Within HSE06, N_O–V_O in InGaZnO4 [P2/m] (an ordered alloy) (remark: the host may rearrange around N_O–v_O(+4); N_O–v_O(+4) may not be converged) is found to have a total magnetisation (charge state +4) of 1 μB.

Ga_Mg–Sc_Mg in MgO was studied in HSE06, where its total magnetisation (charge state +2) equals 0 μB, its total magnetisation (charge state 0) equals 0 μB and its total magnetisation (charge state -1) equals 1 μB.

Within HSE06, In_Ga–Zn_Ga in GaN is found to have a total magnetisation (charge state 0) of 1 μB and a total magnetisation (charge state -1) of 0 μB.

Within HSE06, F_O–F_O in beta-Ga2O3 [C2/m] is found to have a total magnetisation (charge state +2) of 0 μB.